First-principles data

crystal; space group; case; theory; remark; most negative stable charge state [e]
monoclinic ZrO2; P2_1/c; defect pair of a F atom occupying an O lattice site and a C atom occupying an O lattice site (FO–CO); HSE06; shallow levels aren't counted; -1
GaN; -; defect pair of a vacant Ga site and a Be atom occupying a Ga lattice site (VGa–BeGa); HSE06; "Be_Ga–v_Ga(-4) may not be converged; Be_Ga–v_Ga can rearrange into a lower defect; shallow levels aren't counted"; -4